[PBEsol] In3GaP2Sb2 (No. 160), (0001)-plane biaxial strain: +3.6%, cell clamped out of plane: calculated bandgap = 0.00 eV
[r2SCAN+U] ZnUSbO6 (No. 163): abs(CQ) for Sb = 18.6 MHz, maximum antimony nuclear quadrupole resonance (NQR) frequency = 5.59 MHz, zz component of the O electric-field-gradient tensor in its principal axis system = 7.33 ×10²¹ V/m², quadrupole asymmetry parameter for oxygen = 0.92, abs(CQ) for O = 4.54 MHz, maximum oxygen nuclear quadrupole resonance (NQR) frequency = 1.22 MHz
[r2SCAN] Ir5Al (No. 65): Fermi-level DOS including spin-orbit effects = 0.75 per eV per atom, cohesive energy with SOC = 6.19 eV atom⁻¹
[r2SCAN] AgNi2S4 (No. 227): N(EF) = 0.38 per eV per atom